Calculated properties

| compound | space group | case | theory | remark | result |
|---|---|---|---|---|---|
| Fe16Hf6Si7 | Fm-3m | - | DFT-r2SCAN | - | volume dependence of the magnetic moment, ∂ln m/∂ln V 1.39; B 157 GPa |
| Sc2Tc3Al | P63/mmc | - | DFT-r2SCAN | - | magnetic moment 0.00 μB per atom |
| PdIr3Zr4 | Pm | - | DFT-r2SCAN | - | imaginary part of the interband dielectric function at 0.5 eV 70; imaginary part of the interband dielectric function at 0.75 eV 43; imaginary part of the interband dielectric function at 1 eV 33; imaginary part of the interband dielectric function at 1.25 eV 25; imaginary part of the interband dielectric function at 1.5 eV 22; imaginary part of the interband dielectric function at 2 eV 19 |
| FexAl1−xF3 (x = 0.5) | R-3c | randomly substituted solid solution | r2SCAN+U | - | mean separation between nearest-neighbor iron and fluorine atoms 1.93 angstrom; mean separation between nearest-neighbor aluminum and fluorine atoms 1.81 angstrom |
| Sn5Se7 | C2/m | holes | r2SCAN + spin-orbit coupling | The undoped crystal's own electrons and holes change the coefficient by 10 μV/K or more up to 10²⁰ per cm³ at 300 K, up to 10²¹ at 600 K and up to 10²¹ at 900 K, and the second set's often at heavier doping and lower temperature too. Those values, of which some even have their sign reversed, hang on the overlap, and on giving electrons and holes the same relaxation time. r2SCAN can close a real gap. HSE06 gives these bands no gap | Seebeck coefficient α for a doping density of 1e+18/cm³ at 300 K -6 μV/K; Seebeck coefficient α for a doping density of 1e+20/cm³ at 300 K 0 μV/K |
| La2Ag3AuSn4 | P-4m2 | - | DFT-r2SCAN | - | bare plasma frequency ωpl 3.79 eV; rms band velocity at the Fermi level 5.52 ×10⁵ m/s; ρ0λ product 20.3 ×10⁻¹⁶ Ω m²; lowest Drude plasma frequency 3.21 eV; maximum plasma energy ħω_p 4.05 eV; ρ × λ (best axis) 18.0 ×10⁻¹⁶ Ω m² |
| La2TiO5(100)/NaHoS2(10-14) interface, lattice match 2 | - | - | r2SCAN+rVV10 | - | work of separation 1.25 J/m2; d_min (film–substrate) 2.07 angstrom; interfacial dipole shift -0.102 eV |
| Cu3Ag5 | P2/m | +1.6% (001) biaxial strain | EAM (force field) | - | cell volume per atom 15.3 Å^3/atom |